First-principles data

- ordered BeZn$_{2}$Te$_{0.5}$SSe$_{1.5}$ (Cm): PBEsol volume of the unit cell (24 atoms) 486.9 Å³
- Ag$_{3}$V$_{4}$S$_{8}$ (Cm): r2SCAN volume of the unit cell 559.8 Å³, number of formula units Z 2
- Y$_{3}$Zr$_{3}$NiTe$_{2}$ (P$\bar{6}$2m): r2SCAN volume of the unit cell 217.4 Å³, number of formula units Z 1
- CuFeO$_{2}$ (Pca2$_{1}$): r²SCAN+U volume of the unit cell (16 atoms) 228.2 Å³, volume per atom 14.26 Å³
- La$_{2}$AuCu (Fm$\bar{3}$m): MACE-MPA-0 (machine-learned potential) volume of the unit cell (Z = 4) 416.2 Å³, volume per atom 26.02 Å³
- NaPdZn (P4$_{1}$22): r2SCAN volume of the unit cell (12 atoms) 208.8 Å³
- Pd$_{3}$Ag$_{2}$Au$_{6}$ (C2/m): r2SCAN volume of the unit cell (22 atoms) 367.0 Å³
- HfVCAs (P6$_{3}$mc): r2SCAN volume of the unit cell (Z = 2) 109.7 Å³
- As$_{2}$SO (P$\bar{1}$): HSE06+D3(BJ) volume of the unit cell (8 atoms) 156.5 Å³
- Y$_{3}$ZrNi$_{8}$ (R3m): r2SCAN volume of the unit cell (hexagonal axes, 36 atoms) 529.6 Å³
- UNi2Ga (P63/mmc): r2SCAN volume of the unit cell (Z = 2) 127.8 Å³, volume per atom 15.97 Å³
- Hf$_{2}$GaGe$_{3}$ (R$\bar{3}$m): WC volume of the unit cell (hexagonal axes, 18 atoms) 320.0 Å³, volume per atom 17.78 Å³
- Mg5Sn3Se8 (R-3m): r2SCAN volume of the unit cell (hexagonal axes) 1121 Å³, number of atoms in the cell 48
- Ti$_{3}$CuPt$_{2}$ (P4/mmm): PBEsol volume of the unit cell 87.60 Å³, number of atoms in the cell 6
- BaGa4O7 (Pmn21): PBEsol volume of the unit cell (Z = 2) 341.1 Å³
- SrGa$_{4}$ (Fmmm): HSE12s volume of the unit cell 427.8 Å³, number of formula units Z 4